Simulation summary

DFT-HSE06 run on Ca4BiNTe (Cmcm, no. 63) finished: theoretical minimum direct energy gap = 1.70 eV, theoretical electronic band gap Eg with SOC included = 0.87 eV, theoretical min. direct gap (incl. SOC) = 1.36 eV
r2SCAN+rVV10 run on MoRe2Te4 (P1, no. 1) finished: ΔHf = -0.22 eV per atom
PET-MAD-S 1.6 (machine-learned potential) run on Mg5ZnSSe5 (R3) finished: G_VRH = 18.24 GPa, Young's modulus (Voigt–Reuss–Hill average) = 48.91 GPa, single-crystal elastic constant C11 = 78.11 GPa, single-crystal elastic constant C12 = 41.08 GPa, single-crystal elastic constant C13 = 35.31 GPa, single-crystal elastic constant C33 = 81.00 GPa
DFT-r2SCAN run on ReFeP(001) surface (Pnma, no. 62), outermost layer Re, subsurface P finished: workfunction = 4.52 eV
r2SCAN with HSE06 band edges run on AgGeSbO5 (C2/c, no. 15), missing O atom, 4e site (0, 0.08, 0.25) finished: (0/-1) charge transition level above the VBM = 1.98 eV, (0/-1) charge transition level below the CBM = 0.12 eV
PET-OMat-S (machine-learned potential) run on Ta2NbVN4 (Pmm2, no. 25) (remark: without LO-TO splitting) finished: top zone-centre optical mode = 670 cm-1
DFT-PBEsol run on Ca3NSb (Pm-3m, no. 221) finished: lowest optical phonon frequency at Γ (imaginary shown as negative) = 108.2 cm-1, average κL at 300 K = 6.354 W m-1 K-1, isotropic average of the lattice thermal conductivity tensor at 300 K in the absence of isotopic disorder = 6.459 W m-1 K-1
r2SCAN with HSE06 band edges run on tetragonal strontium hafnium oxide, Ni substitutional on Hf (remark: further charges may be stable; The perfect crystal gains by a distortion that a defect or a carrier set off in another calculation, so it is probably unstable at 0 K, and these numbers are for the undistorted form) finished: (-2/-3) charge transition level above the VBM = 5.72 eV
r2SCAN+rVV10 run on BaAg2GeTe3S (P1, no. 1) finished: hull distance = 49 meV atom⁻¹, E_coh per atom = 3.56 eV per atom, density = 5.85 g/cm3, spin-orbit-corrected formation energy per atom = -0.655 eV per atom
BLYP run on CaMg2Sb2 (P-3m1, no. 164), +1% uniaxial deformation along [11-20] finished: strain energy per atom = 0.612 meV atom⁻¹, uniaxial stress (+ tensile, − compressive) = 0.654 GPa
DFT-r2SCAN run on MgAg4Zn2 (I4/mmm) finished: real part of the dielectric constant at a wavelength of 633 nm = -25, Im(ε) at 633 nm = 17
r2SCAN+rVV10 with HSE06 band edges run on ordered CuIn0.5Ga0.5TeSe (C2, no. 5), Pr substitutional on In, at the chemical potential limit most favorable to the defect finished: formation energy (EF = Eg/2) = 1.50 eV
DFT-r2SCAN run on Sc5Rh2Ga5 (Immm, no. 71) finished: mean Bader effective charge QB of Sc = 1.46 e, mean Bader effective charge QB of Rh = -1.57 e, mean Bader effective charge QB of Ga = -0.83 e
r2SCAN+U run on Ba3Ni6V2O8(AsO4)4 (P1), neutral Ni vacancy finished: total magnetic moment change ΔM upon vacancy formation = 0.00 Bohr magnetons
DFT-HSE06 run on BaCu2GeS4 (P3121), Ge on Cu's site finished: (+1/0) charge transition level above the VBM = 1.53 eV, (+1/0) charge transition level below the CBM = 0.86 eV, (0/-1) charge transition level above the VBM = 2.23 eV, (0/-1) charge transition level below the CBM = 0.16 eV
DFT-HSE06 run on Ti3CuZn2 (P4/mmm, no. 123) (remark: without LO-TO splitting) finished: top zone-centre optical mode = 251 cm-1
r2SCAN with spin–orbit coupling run on ordered Bi2Se1.5S1.5 (Pmc2_1, no. 26), electrons in the conduction band (remark: The undoped crystal's own electrons and holes change the coefficient by 10 μV/K or more up to 10¹⁸ per cm³ at 900 K, and the second set's often at heavier doping and lower temperature too. Those values hang on the gap, and on giving electrons and holes the same relaxation time. r2SCAN usually makes a gap too narrow. HSE06 gives these bands a gap of 1.11 eV) finished: maximum power factor divided by relaxation time at 300 K = 6.2 ×10¹⁰ W/(m K² s), maximum power factor divided by relaxation time at 600 K = 12 ×10¹⁰ W/(m K² s), maximum power factor divided by relaxation time at 900 K = 16 ×10¹⁰ W/(m K² s)
DFT-r2SCAN run on O3-sodium titanium disulfide (R-3m, no. 166) finished: Im ε_inter at ħω = 0.5 eV = 19, Im ε_inter at ħω = 0.75 eV = 7.8, Im ε_inter at ħω = 1 eV = 4.1, Im ε_inter at ħω = 1.25 eV = 1.2, Im ε_inter at ħω = 1.5 eV = 0.38, Im ε_inter at ħω = 2 eV = 0.65
DFT-r2SCAN run on PdPt2Zn (Cmmm) finished: minimum palladium–platinum bond distance d_min = 2.72 angstrom, minimum platinum–zinc bond distance d_min = 2.72 angstrom
DFT-PBEsol run on tetragonal lanthanum orthovanadate (I4_1/amd, no. 141), Ca substitutional on La, 1 out of 6 finished: substitutional energy = 4.27 eV
DFT-r2SCAN run on SrRhPdAl5 (Imm2, no. 44) finished: (ρλ)_max (worst transport axis) = 19.8 ×10⁻¹⁶ Ω m²
the Bethe-Salpeter equation (on r2SCAN's bands) run on CaCe(AsO4)2 (I-4m2) finished: S1 exciton binding energy (BSE) = 1.234 eV, ΔEST = 129.5 meV, oscillator strength f of the lowest-energy bright exciton, maximized over light polarization = 0.4 per nm³, total oscillator strength of the lowest bright exciton = 0.14 per nm³, energy difference ΔE between the first non-dark singlet state and the lowest singlet state = 0.000 meV, energy offset ΔE of the lowest optically bright exciton from the lowest singlet state = 0.000 meV
DFT-r2SCAN run on La3PdPt2In3 (P-62m) finished: ΔHf = -1.05 eV per atom
the study of a defect (r2SCAN+rVV10, against HSE06's band edges) run on Ag2MgSnSe4 (I-42m, no. 121), interstitial H finished: defect formation energy E_f (EF at midgap, most favorable chemical potentials) = 1.28 eV